Calculated properties

Within RPA, on RPBE's structures, the (111) surface of Cu3SbSe4 in P-43m (sites: 1) is found to have an adsorption energy of H in the RPA of -0.47 eV. The (110) surface of TaPd4Au4 in I4/mmm was studied in RPA, on RPBE's structures, where its adsorption energy of H in the RPA equals 0.06 eV.